DFT results

With DFT-PBEsol, we obtain for Au3Si [P63/mmc] a volume of the unit cell of 133.8 Å³ and a number of formula units Z of 2.
Calculations on ZnCr2 [I4/mmm] with optB86b-vdW (remark: not the ground state; doubtful) yield a unit cell volume of 73.58 Å³, a number of atoms in the cell of 6 and a volume per atom of 12.26 Å³.
Calculations on AlPdZr4 [I422] with DFT-r2SCAN yield a volume of the conventional unit cell (12 atoms) of 245.8 Å³.
Calculations on PTaO4 [Cmmm] with DFT-PBE yield a unit cell volume (Z = 2) of 137.1 Å³.
With r2SCAN+U, we obtain for CuFeNbO6 [P222] a unit-cell volume of 396.4 Å³ and a number of formula units Z of 4.
With DFT-r2SCAN, we obtain for Cu6CaAs2 [P4/mmm] a cell volume of 136.7 Å³ and a number of atoms in the cell of 9.
With DFT (LDA), we obtain for zinc-blende gallium(III) phosphide a unit cell volume (8 atoms) of 157.7 Å³.
With DFT-r2SCAN, we obtain for NiCo [Pm-3m] a conventional cell volume of 21.91 Å³ and a number of atoms in the cell of 2.
With Stillinger-Weber (force field), we obtain for Zn4S3Te [Cm] a unit cell volume (16 atoms) of 355.2 Å³.
With r2SCAN+rVV10, we obtain for Ni2TiZrGe4 [P4mm] a cell volume V (8 atoms) of 121.3 Å³ and a volume per atom of 15.17 Å³.
Calculations on Ir2HfCa [P4/mmm] with DFT-PBEsol yield a volume of the unit cell of 72.64 Å³ and a number of atoms in the cell of 4.
With DFT-r2SCAN, we obtain for Sr3La3Au4 [Amm2] a unit cell volume (Z = 2) of 616.8 Å³.
Calculations on AgTaO3 [R-3c] with CHGNet 0.3.0 (machine-learned potential) yield a unit-cell volume (hexagonal axes, Z = 6) of 374.5 Å³.
With r2SCAN+rVV10, we obtain for K3NbTeS3 [Pm] a conventional cell volume (32 atoms) of 1000 Å³ and a volume per atom of 31.26 Å³.
Calculations on Ga2CuInO4 [P-6m2] with SevenNet-0 (machine-learned potential) yield a conventional cell volume (8 atoms) of 101.2 Å³.
Calculations on β-Bi2Pd with DFT-r2SCAN yield a volume of the conventional unit cell (6 atoms) of 151.4 Å³ and a volume per atom of 25.24 Å³.
With DFT-r2SCAN, we obtain for Al4SmC3N [P21/m] a cell volume (Z = 2) of 220.9 Å³.
With DFT-PBEsol, we obtain for Hg2ZnS2Se [P1] a unit cell volume of 289.9 Å³ and a number of formula units Z of 2.
With PET-MAD-S 1.6+D3(BJ) (machine-learned potential), we obtain for spinel Co2ZnS4 a cell volume V (56 atoms) of 863.4 Å³.
Calculations on ZnPt2Co [I4/mmm] with DFT-r2SCAN yield a unit-cell volume (Z = 2) of 110.8 Å³.
Calculations on YAlO3 [R-3c] with MACE-MPA-0+D3(BJ) (machine-learned potential) yield a cell volume V (hexagonal axes, Z = 6) of 305.0 Å³.
With DFT-r2SCAN, we obtain for LaCuZrN2 [P21/m] a volume of the unit cell of 1137 Å³ and a number of formula units Z of 16.
Calculations on LiWSbO6 [Pbcn] with r2SCAN+rVV10 yield a volume of the unit cell of 384.5 Å³ and a number of formula units Z of 4.
Calculations on GaRhTi [P63/mmc] with DFT-r2SCAN yield a unit-cell volume of 175.9 Å³, a number of formula units Z of 4 and a volume per atom of 14.66 Å³.
With DFT-PBEsol, we obtain for Y6AsBi5 [C2/m] a unit-cell volume of 699.4 Å³ and a number of atoms in the cell of 24.
With DFT-HSE06, we obtain for Cs2HgCl [Cmcm] a volume of the conventional unit cell (16 atoms) of 788.7 Å³ and a volume per atom of 49.29 Å³.
With DFT (LDA), we obtain for Mn3Pd3Si2Ge [P-6] a unit cell volume of 120.8 Å³ and a number of formula units Z of 1.
Calculations on Fe2SrBaO6 [R-3m] with DFT-r2SCAN yield a volume of the unit cell (hexagonal axes) of 749.4 Å³ and a number of formula units Z of 6.
With PET-OMat-S (machine-learned potential), we obtain for MgAgGaTe3 [Cm] a unit cell volume (Z = 2) of 393.1 Å³.
With vdW-DF3-opt2, we obtain for V3C2 [R-3c] a unit cell volume (hexagonal axes, 30 atoms) of 304.1 Å³ and a volume per atom of 10.14 Å³.
Calculations on ZrFe2Si2 [I4/mmm] with DFT (LDA) yield a unit cell volume of 131.3 Å³ and a number of atoms in the cell of 10.
With r2SCAN+D4, we obtain for BiLiSe2 [Fdd2] a volume of the unit cell (Z = 8) of 776.0 Å³.